Crystal & Symmetry & Case & Theory & K0 [GPa] \\
\hline
C5H4F2OS2 & C2/c & - & SevenNet-0+D3(BJ) (machine-learned potential) & 11 \\
monoclinic Bi(IO3)(SO4) & No. 14 & - & r2SCAN+rVV10 & 58 \\
Sc2TiNbCN3 & P63mc & - & DFT (PBEsol) & 260 \\
Dy3Co6Sn5 & Immm & - & r2SCAN meta-GGA & 102 \\
tetragonal CoO2 (cobalt oxide) & No. 141 & - & r2SCAN+U & 117 \\
tetragonal intermetallic ZrPd5Al4 & No. 123 & - & r2SCAN meta-GGA & 165 \\
tetragonal CoAlGe (cobalt aluminum germanide) & No. 129 & - & r2SCAN meta-GGA & 133 \\
HfRh4Ag2Si & P4/mmm & on the lattice of HfRh4Zn2Si & r2SCAN meta-GGA & 286 \\
rhombohedral LaOF & - & - & r2SCAN meta-GGA & 119 \\
rhombohedral ZnAl3SiAs5 & No. 160 & - & r2SCAN meta-GGA & 73 \\
monoclinic Sc3In2Te6 (scandium indium telluride) & No. 12 & - & r2SCAN+rVV10 & 36 \\
SrCa2N2 & P-3m1 & - & r2SCAN meta-GGA & 70 \\